Q: What does hybrid DFT (HSE06) give for F incorporated on the S sublattice (FS) in CdCu2SiS4 [Pmn2_1] (on the 4b lattice site at 0.22, 0.84, 0.87) (remark: further charges may be stable)?
A: The (+1/−1) CTL above the VBM is 1.95 eV and the (+1/−1) CTL below the CBM is 0.38 eV.

Task: estimate the r2SCAN with HSE06 band edges result for O incorporated on the N sublattice (ON) in HfMgN2 [I4_1/amd] (remark: further charges may be stable).
Answer: (+1/0) CTL above the VBM 1.78 eV and donor ionization energy (+1/0) 0.00 eV

Task: estimate the hybrid DFT (HSE06) result for Cl incorporated on the S sublattice (ClS) in Ba3Sb2S7 [C2/c] (8f site, fractional coordinates 0.25, 0.1, 0.63).
Answer: (+1/−1) CTL above the VBM 1.23 eV and (+1/−1) CTL below the CBM 1.55 eV

Q: What does hybrid DFT (HSE06) give for Cl incorporated on the S sublattice adjacent to O incorporated on the S sublattice (ClS–OS) in 2H-WS2?
A: The (+1/0) CTL above the VBM is 1.06 eV and the donor ionization energy (+1/0) is 0.45 eV.

Q: What does hybrid DFT (HSE06) give for S incorporated on the P sublattice (SP) in BaP8 [P-1] (site multiplicity 2, Wyckoff letter i, coordinates 0.1, 0.38, 0.67) (remark: further charges may be stable)?
A: The (+1/−1) CTL above the VBM is 0.90 eV and the (+1/−1) CTL below the CBM is 0.54 eV.

Task: estimate the r2SCAN with HSE06 band edges result for N incorporated on the O sublattice (NO) in ZrCaGeO5 [P-1] (site multiplicity 2, Wyckoff letter i, coordinates 0.31, 0.89, 0.63) (remark: further charges may be stable).
Answer: acceptor ionization energy (0/−1) 2.31 eV and (0/−1) CTL below the CBM 3.35 eV

Q: What does hybrid DFT (HSE06) give for a Te-on-Cd antisite (TeCd) in ordered Mg0.25Cd0.75Te [Amm2] (Wyckoff position 2a (0, 0, 0.5))?
A: The (−1/−2) CTL above the VBM is 1.58 eV and the (−1/−2) CTL below the CBM is 0.34 eV.

Q: What does hybrid DFT (HSE06) give for an interstitial H atom (H_i) in glassy O0.6364La0.1818Hf0.1818 (averaged over sites) (remark: this method failed its lab check; a learned potential made the glass; the carrier often lies away from the defect)?
A: The (+1/0) CTL above the VBM is 4.67 eV, the donor ionization energy (+1/0) is 0.66 eV, the acceptor ionization energy (0/−1) is 2.55 eV and the (0/−1) CTL below the CBM is 2.78 eV.

Task: estimate the DD-RSH-CAM result for Se vacancy in As2SeS2 [P21/c] (remark: further charges may be stable).
Answer: (+2/0) CTL above the VBM 0.88 eV, (+2/0) CTL below the CBM 1.07 eV, acceptor ionization energy (0/−1) 1.55 eV and (0/−1) CTL below the CBM 0.40 eV

Q: What does hybrid DFT (HSE06) give for a vacant In site (VIn) in cubic In2O3 (24d: 0.28, 0, 0.25) (remark: further charges may be stable)?
A: The (+2/+1) CTL above the VBM is 0.90 eV, the (+2/+1) CTL below the CBM is 1.69 eV, the (+1/0) CTL above the VBM is 1.31 eV, the donor ionization energy (+1/0) is 1.29 eV, the acceptor ionization energy (0/−1) is 2.04 eV and the (0/−1) CTL below the CBM is 0.55 eV.

Q: What does hybrid DFT (HSE06) give for a Sc-on-Zn antisite (ScZn) in spinel Sc2ZnS4?
A: The (+1/0) CTL above the VBM is 1.55 eV and the donor ionization energy (+1/0) is 0.02 eV.

Q: What does hybrid DFT (HSE06) give for Mg incorporated on the Ga sublattice (MgGa) in GaScSr2S5 [Cmc2_1] (remark: further charges may be stable)?
A: The (+1/−1) CTL above the VBM is 0.40 eV and the (+1/−1) CTL below the CBM is 2.53 eV.

Task: estimate the r2SCAN with HSE06 band edges result for Cl on S's site in Y2OS2 [P21/c] (site 4e at 0.18 0.63 0.58).
Answer: (+1/0) CTL above the VBM 3.48 eV and donor ionization energy (+1/0) 0.10 eV

Q: What does r2SCAN+rVV10 with HSE06 band edges give for F incorporated on the Se sublattice (FSe) in orthorhombic Bi2Se3 (4c lattice site at (0.22, 0.25, 0.3) in reduced coordinates) (remark: further charges may be stable)?
A: The (+1/−1) CTL above the VBM is 1.47 eV and the (+1/−1) CTL below the CBM is 0.06 eV.

Q: What does r2SCAN with HSE06 band edges give for Nb incorporated on the Hf sublattice (NbHf) in HfOS [P2_13]?
A: The (+1/0) CTL above the VBM is 2.13 eV, the donor ionization energy (+1/0) is 1.88 eV, the acceptor ionization energy (0/−1) is 2.59 eV and the (0/−1) CTL below the CBM is 1.42 eV.

Q: What does r2SCAN+rVV10 with HSE06 band edges give for Sb incorporated on the Se sublattice (SbSe) in AuAgTeSe3 [P2_1/m] (4f site at (0.06, 0.01, 0.29))?
A: The acceptor ionization energy (0/−1) is 0.02 eV and the (0/−1) CTL below the CBM is 0.21 eV.

Q: What does DFT (r2SCAN) give for a native C interstitial adjacent to a native C interstitial (C_i–C_i) in 4H-SiC?
A: The (+2/+1) CTL above the VBM is 0.05 eV and the (+1/0) CTL above the VBM is 0.52 eV.

Q: What does r2SCAN with HSE06 band edges give for a vacant N site (VN) in beta-TaON (remark: further charges may be stable)?
A: The (+3/+1) CTL above the VBM is 1.75 eV and the (+3/+1) CTL below the CBM is 1.37 eV.

Q: What does hybrid DFT (HSE06) give for a Te-on-Sb antisite (TeSb) in AlCdSbTe [R3m]?
A: The (+1/0) CTL above the VBM is 1.77 eV and the donor ionization energy (+1/0) is 0.01 eV.

Task: estimate the r2SCAN with HSE06 band edges result for Cl on O's site in Al2GeO4F2 [Pnma] (site 4c at 0.03 0.25 0.28).
Answer: (+1/0) CTL above the VBM 4.63 eV, donor ionization energy (+1/0) 1.83 eV, acceptor ionization energy (0/−1) 5.13 eV and (0/−1) CTL below the CBM 1.34 eV

Q: What does r2SCAN with HSE06 band edges give for Mg incorporated on the Y sublattice (MgY) in YAM (Al2Y4O9) (Wyckoff position 4e at (0.34, 0.13, 0.94)) (remark: further charges may be stable)?
A: The acceptor ionization energy (0/−1) is 1.52 eV and the (0/−1) CTL below the CBM is 4.51 eV.

Q: What does DFT (r2SCAN) give for F on O's site next to interstitial H in HfO2 [Pca21]?
A: The (+2/0) CTL above the VBM is 2.99 eV and the (0/−2) CTL above the VBM is 4.52 eV.

Task: estimate the r2SCAN+rVV10 with HSE06 band edges result for La incorporated on the Mo sublattice (LaMo) in 2H-MoS2 [P6_3/mmc] (remark: further charges may be stable).
Answer: acceptor ionization energy (0/−1) 0.40 eV, (0/−1) CTL below the CBM 1.08 eV, (−1/−2) CTL above the VBM 0.70 eV and (−1/−2) CTL below the CBM 0.77 eV

Task: estimate the DFT (r2SCAN) result for Zr incorporated on the Al site (ZrAl) in glassy O0.625Al0.25Hf0.125 (averaged over sites) (remark: the same calculation in HSE06 failed its lab check; a learned potential made the glass).
Answer: (+1/0) CTL above the VBM 3.83 eV, acceptor ionization energy (0/−1) 4.08 eV and (+1/−1) CTL above the VBM 3.96 eV

Q: What does hybrid DFT (HSE06) give for a vacant O site adjacent to a vacant Si site (VO–VSi) in sinoite (Si2N2O) (remark: the host may rearrange around v_O–v_Si(+2); a lower state of v_O–v_Si(+2) may be missing)?
A: The (+2/0) CTL above the VBM is 1.96 eV and the (+2/0) CTL below the CBM is 4.64 eV.

Task: estimate the hybrid DFT (HSE06) result for a vacant O site (VO) in Y2BaSi2O7F2 [P-1] (site multiplicity 2, Wyckoff letter i, coordinates 0.29, 0.55, 0.64) (remark: further charges may be stable).
Answer: (+2/0) CTL above the VBM 3.60 eV, (+2/0) CTL below the CBM 3.33 eV, acceptor ionization energy (0/−1) 6.22 eV and (0/−1) CTL below the CBM 0.71 eV

Task: estimate the r2SCAN with HSE06 band edges result for a native Bi interstitial (Bi_i) in BiYO4 [P2/c] (remark: further charges may be stable).
Answer: (+5/+3) CTL above the VBM 1.32 eV, (+5/+3) CTL below the CBM 0.84 eV, (+3/+1) CTL above the VBM 1.93 eV and (+3/+1) CTL below the CBM 0.23 eV

Q: What does r2SCAN+rVV10 with HSE06 band edges give for N incorporated on the S sublattice (NS) in ordered CdSe0.5S0.5 [P-4m2]?
A: The acceptor ionization energy (0/−1) is 0.48 eV and the (0/−1) CTL below the CBM is 1.28 eV.

Q: What does r2SCAN with HSE06 band edges give for Si on N's site in Sr3P6O6N8 [P-3] (site 6g at 0.03 0.33 0.39)?
A: The (+3/+2) CTL above the VBM is 0.54 eV, the (+3/+2) CTL below the CBM is 5.47 eV, the (+2/+1) CTL above the VBM is 1.13 eV, the (+2/+1) CTL below the CBM is 4.88 eV, the (+1/0) CTL above the VBM is 2.59 eV and the donor ionization energy (+1/0) is 3.43 eV.

Q: What does DFT (r2SCAN) give for a P substitutional adjacent to a S substitutional (PC–SC) in cubic diamond (C)?
A: The (+2/+1) CTL above the VBM is 1.75 eV, the (+1/−1) CTL above the VBM is 3.31 eV and the (−1/−2) CTL above the VBM is 4.52 eV.

Task: estimate the DD-RSH-CAM result for a vacant O site (VO) in Zr3O3N2 [Cm] (Wyckoff position 2a (0.9, 0, 0.55)) (remark: further charges may be stable).
Answer: (+2/+1) CTL above the VBM 2.72 eV, (+2/+1) CTL below the CBM 1.87 eV, (+1/0) CTL above the VBM 3.38 eV and donor ionization energy (+1/0) 1.21 eV

Q: What does r2SCAN with HSE06 band edges give for a vacant N site (VN) in LiN3 [C2/m] (2d site at (0, 0.5, 0.5))?
A: The (+1/0) CTL above the VBM is 3.39 eV, the donor ionization energy (+1/0) is 1.63 eV, the acceptor ionization energy (0/−1) is 4.31 eV and the (0/−1) CTL below the CBM is 0.71 eV.